hexagonal Sn3Pd2Hf3 (P-62m); DFT (PBEsol); unit-cell volume: 158.1 Å³; number of atoms in the cell: 8; volume per atom: 19.76 Å³
cubic Zn2Cu6N (Fm-3m); DFT (PBEsol); volume of the conventional unit cell: 413.8 Å³; number of atoms in the cell: 36
hexagonal NiRhCo2P2 (P-62m); DFT (PBE); unit cell volume (18 atoms): 210.0 Å³
monoclinic VHfO4 (P2_1/c); DFT (r2SCAN); cell volume V: 255.2 Å³; number of atoms in the cell: 24
tetragonal PbSr4O5 (I4/mmm); DFT (r2SCAN); volume of the unit cell (20 atoms): 347.0 Å³; volume per atom: 17.35 Å³
monoclinic AlFeO4 (P2_1/c); CHGNet 0.3.0 (machine-learned potential) (remark: not the ground state); conventional cell volume: 116.7 Å³; number of formula units Z: 2; volume per atom: 9.728 Å³
tetragonal NiRh2Ge (P4/mmm); r²SCAN+rVV10; cell volume (4 atoms): 51.27 Å³
cubic Mn9S8 (Fm-3m); DFT (r2SCAN); cell volume V: 1316 Å³; number of formula units Z: 4; volume per atom: 19.36 Å³